DFT results

With HSE06, we obtain for a neutral Si-on-Ge antisite (site 4 of 7) in Ge7Si4C (Cm) (36-atom cell) a D(E) averaged from about 0.4 eV below to about 0.4 eV above E_F of 0.039 states/eV per atom.
With HSE06, we obtain for a neutral missing aluminum atom (next to 4 Al, 1 Nb and 7 Ti) in Ti5NbAl6 (Immm) (36-atom host supercell) a D(E) averaged from about 0.4 eV below to about 0.4 eV above E_F of 0.548 states/eV per atom.